First-principles data

crystal & symmetry & case & functional & remark & result \\
\hline
Na(110) on WSi-ended W5Si3(110) (W5Si3 structure) & - & - & r²SCAN+rVV10 & - & work of interfacial separation per unit area 1.51 J/m^2; adhesion energy W$_{ad}$ (capped at twice the metal's surface energy) 0.53 J/m^2; Young's contact angle 0 °; interfacial separation 2.28 Å \\
Bi1 Cu2 O6 P1 & No. 62 & at 600 K & r2SCAN & - & median group speed of heat-carrying modes in the direction of poorest heat conduction 1.5 km s⁻¹; median relaxation time τ of the heat carriers in the most thermally resistive direction 4.8 ps \\
Ni3AsS & Pmc21 & - & r2SCAN & - & occupation n_3p per S atom 4.6; DOS-weighted average of E − E$_{F}$ over occupied S 3p states -5.46 eV \\
Be1 N1 O2 P1 & No. 9 & (110) facet & r2SCAN & - & specific surface energy 0.95 J/m^2 \\
Ir1 Mg1 Si1 Zn1 & No. 164 & - & r2SCAN & - & occupation n_5d per Ir atom 8.4; DOS-weighted average of E − E$_{F}$ over occupied Ir 5d states -3.40 eV; occupation n_3d per Zn atom 10; DOS-weighted average of E − E$_{F}$ over occupied Zn 3d states -7.42 eV; occupation n_3p per Si atom 3.3; DOS-weighted average of E − E$_{F}$ over occupied Si 3p states -4.05 eV \\
RaSeO3 & P21/m & - & r2SCAN & - & electric field gradient V$_{zz}$ at Ra -13.4 ×10²¹ V/m²; η$_{Q}$(Ra) 0.21; electric field gradient V$_{zz}$ at Se -34.3 ×10²¹ V/m²; η$_{Q}$(Se) 0.03 \\
post-titanite CaGe$_{2}$O$_{5}$ & - & p-type transport & r²SCAN + spin-orbit coupling & The holes are so heavy that they may hop rather than move in bands, which the calculation assumes & thermopower at 600 K for a doping level of 1e+18 cm⁻³ 858 μV/K; thermopower at 600 K for a doping level of 1e+19 cm⁻³ 660 μV/K; thermopower at 600 K for a doping level of 1e+20 cm⁻³ 462 μV/K; thermopower at 600 K for a doping level of 1e+21 cm⁻³ 264 μV/K \\
AgZn2 & C2/m & - & r2SCAN & - & single-crystal elastic constant C44 37.1 GPa; single-crystal elastic constant C55 37.7 GPa; single-crystal elastic constant C66 41.4 GPa; single-crystal elastic constant C15 -10.6 GPa; single-crystal elastic constant C25 0.5 GPa; single-crystal elastic constant C35 -5.6 GPa \\
Ga1 Pd14 Sc1 & No. 123 & - & r2SCAN & - & shortest Pd–Ga distance 2.74 Å; shortest Pd–Pd distance 2.75 Å; shortest Sc–Pd distance 2.76 Å \\
Cr1 Sb2 Ti5 & No. 140 & - & r2SCAN & - & electric field gradient V$_{zz}$ at Cr -1.97 ×10²¹ V/m²; η$_{Q}$(Cr) 0.00; Cr quadrupolar coupling magnitude 7.14 MHz; highest-frequency Cr NQR line 3.57 MHz; electric field gradient V$_{zz}$ at Sb -12.9 ×10²¹ V/m²; η$_{Q}$(Sb) 0.99 \\
Cu2 Sb1 Se4 & No. 111 & - & r2SCAN & - & resistivity–mean free path product along the worst axis 20.2 ×10⁻¹⁶ Ω m² \\
Ba1 In2 Ir1 Pd1 & No. 129 & - & r2SCAN & - & R(450 nm) 52 %; R(550 nm) 59 %; R(633 nm) 59 %; R(650 nm) 59 % \\